potassium thallium chloride K2TlCl3 (space group Immm), neutral chlorine vacancy defect (site 2 of 2), 30-atom cell, from the pure elements by DFT (r2SCAN) → E_f 4.1 eV
tungsten molybdenum sulfide W4MoS10 (space group R3m), neutral tungsten vacancy defect (site 4 of 4), 45-atom cell, from the pure elements by HSE06+D3(BJ) (remark: doubtful: it includes the strain energy of another functional's geometry) → E_f 6.9 eV
Zn4SSeTe2 (space group I-4), neutral tellurium vacancy defect (site 1 of 2), 32-atom cell, from the pure elements by hybrid DFT (HSE06) (remark: doubtful: it includes the strain energy of another functional's geometry) → E_f 3.2 eV
PbBAsO5 (space group P31), neutral O vacancy (site 2 of 5), 24-atom cell, from the pure elements by MACE-MPA-0 (machine-learned potential) → E_f 2.4 eV
scandium manganese gallium germanide ScMn6GaGe5 (space group P-6m2), neutral manganese-on-germanium antisite defect (site 3 of 4), 39-atom cell, from the pure elements by DFT (r2SCAN) → E_f 1.3 eV
Sc4Ga3Ge (space group Pmm2), neutral Sc-on-Ga antisite (site 1 of 3), 32-atom cell, from the pure elements by hybrid DFT (HSE06) (remark: doubtful: it includes the strain energy of another functional's geometry) → E_f 2.6 eV
scandium hafnium zirconium nitride Sc4Hf3ZrN8 (space group R-3m), neutral scandium vacancy defect (site 2 of 2), 32-atom cell, from the pure elements by hybrid DFT (HSE06) (remark: doubtful: it includes the strain energy of another functional's geometry) → E_f 3.8 eV
HfTa5W6 (space group C2/m), neutral N interstitial, 24-atom cell, from the pure elements by DFT (r2SCAN) → E_f -2.3 eV
Ti-In compound Ti3In (space group Fm-3m), neutral indium vacancy defect, 32-atom cell, Ti-rich by DFT (r2SCAN) (remark: doubtful) → E_f 1.9 eV
pyrochlore Ca2Sb2O7, neutral calcium-on-antimony antisite defect, 44-atom cell, from the pure elements by MACE-MPA-0 (machine-learned potential) → E_f 1.5 eV
CaSb2Te4 (space group R-3m), neutral antimony vacancy defect, Sb-rich by r2SCAN+rVV10 → E_f 1.5 eV
La2Au6Al (space group P-3m1), neutral Au interstitial, 27-atom cell, from the pure elements by hybrid DFT (HSE06) (remark: doubtful: it includes the strain energy of another functional's geometry) → E_f 0.8 eV
LiBiSi2O6 (space group C2/c), neutral oxygen vacancy defect, O-rich by DFT (r2SCAN) → E_f 5.1 eV
Co-Fe compound CoFe (space group P4mm), neutral boron at an interstitial site, 32-atom cell, Co-rich by DFT (PBEsol) → E_f 1.0 eV
Sr-In-Al compound Sr11In3Al4 (space group Fm-3m), neutral strontium vacancy defect, site 4a at 0 0 0, Sr-rich by DFT (r2SCAN) → E_f 0.2 eV
Ge7SiC4 (space group P3m1), neutral C vacancy (site 4 of 4), 36-atom cell, from the pure elements by DFT (PBEsol) → E_f 0.4 eV
MnTe2O5 (space group Pbcn), neutral Mn vacancy, Mn-rich by r2SCAN+U → E_f 4.7 eV
manganese boride MnB2 (space group P6/mmm), neutral manganese-on-boron antisite defect, 24-atom cell, Mn-rich by DFT (r2SCAN) (remark: doubtful: it includes the strain energy of another functional's geometry) → E_f 4.3 eV
Ba2MnZn2As2O2 (space group I4/mmm), neutral zinc vacancy defect, 36-atom cell, from the pure elements by DFT (r2SCAN) → E_f 0.6 eV
Ga6PAs5 (space group P31m), neutral As vacancy (site 1 of 2), 36-atom cell, from the pure elements by DFT (r2SCAN) (remark: doubtful) → E_f 3.5 eV
Sr2Cu3Al6 (space group P31m), neutral Cu vacancy, 33-atom cell, from the pure elements by SevenNet-l3i5 (machine-learned potential) → E_f 0.8 eV
calcium vanadium oxide CaV2O6 (space group C2/m), neutral oxygen vacancy defect, site 4i at 0.09 0 0.73, O-rich by DFT (r2SCAN) (remark: may be in an excited spin state) → E_f 4.1 eV
barium calcium titanium hydride BaCa2Ti2H14 (space group I4/mmm), neutral titanium vacancy defect, 38-atom cell, from the pure elements by PET-OMat-S (machine-learned potential) → E_f 4.8 eV
LaB6 (space group Pm-3m), neutral La vacancy, La-rich by DFT (r2SCAN) → E_f 4.1 eV